DFT results

| Compound | Space group | Theory | Real part of the dielectric constant at a wavelength of 633 nm | Imaginary permittivity ε″ at 633 nm |
|---|---|---|---|---|
| Ni1 Pd2 Zn3 | P-3m1 | DFT (r2SCAN) | -4.9 | 14 |
| Ag1 Ga2 Sc3 | P-3m1 | DFT (r2SCAN) | 1.6 | 19 |
| La3 Pd4 Sn4 | Immm | DFT (r2SCAN) | -0.25 | 18 |
| Ni4 Y3 | Immm | DFT (r2SCAN) | -5.0 | 25 |
| Cr4 Ir1 Rh1 | F-43m | DFT (r2SCAN) | 4.4 | 48 |
| La6 P3 S1 Se2 | C2/m | r2SCAN+rVV10 | 4.4 | 0.83 |
| MoRu3Ga2 | P4/mmm | DFT (r2SCAN) | 11 | 26 |
| Cu1 Ga1 In1 | Pmmm | DFT (r2SCAN) | -21 | 43 |